r2SCAN+U gives Pu₇GeCl₁₂ [R3̄] a site moments (Ge) of -0.17 μB.
HSE06 hybrid DFT predicts that Mg4Se3S [R3m] has a calculated least direct gap of 3.69 eV.
r2SCAN shifted to the HSE06 gap gives lithium platinum hafnium oxide (Li₄PtHfO₆) [C2] a refractive index at 589 nm (perpendicular to the ab plane) of 2.06, a refractive index at 589 nm (along a) of 2.16 and a refractive index at 589 nm (along b) of 2.16.
HSE06 + SOC gives YPdAs [Pnma] a undoped Seebeck coefficient (a, 300 K) of -10 μV/K, a undoped Seebeck coefficient (a, 600 K) of -48 μV/K, a undoped Seebeck coefficient (a, 900 K) of -57 μV/K, a undoped Seebeck coefficient (b, 300 K) of 19 μV/K, a undoped Seebeck coefficient (b, 600 K) of 16 μV/K and a undoped Seebeck coefficient (b, 900 K) of 12 μV/K.
r2SCAN meta-GGA predicts that Lu₂IBr₅ [Fdd2] has a bulk modulus of 11 GPa.
r2SCAN meta-GGA gives intermetallic CoIr₂Pd [R3̄m] an electrons per atom (filled shells, Co 3d) of 7.6, a band centre from the Fermi level (filled shells, Co 3d) of -2.91 eV, an electrons per atom (filled shells, Ir 5d) of 7.9, a band centre from the Fermi level (filled shells, Ir 5d) of -3.46 eV, an electrons per atom (filled shells, Pd 4d) of 9.2 and a band centre from the Fermi level (filled shells, Pd 4d) of -3.10 eV.
r2SCAN meta-GGA gives lanthanum platinum gallium silicide (La₂Pt₄GaSi₃) [P4̄m2] a states at the Fermi level of 0.48 per eV per atom.
HSE06 hybrid DFT gives AlGaP2O8 [C2] a lowest optical phonon at the zone centre (negative if imaginary) of 41.88 cm⁻¹.
r2SCAN with HSE06 band edges predicts that S on N's site in Ca4SiN4 [P21/c] (site 4e at 0.4 0.53 0.6, in the growth that favours it most) (remark: further charges may be stable) has a formation energy with Fermi level at valence band top (charge 0) of 2.35 eV.
r2SCAN+U predicts that thallium barium tungsten fluoride (Tl₂BaWF₈) [P1̄] has a mean electron mass of 19.00 m_e.
r2SCAN meta-GGA gives copper tin arsenide (Cu₅SnAs) [P4/mmm] a calculated band gap with spin-orbit coupling of 0.00 eV.
r2SCAN meta-GGA predicts that BeCN₂ [I4̄m2] has a gap slope with pressure of -22.5 meV/GPa, a calculated gap slope with log volume of 2.51 eV, a calculated least direct gap slope with log volume of 3.61 eV and a hydrostatic bulk modulus of 111 GPa.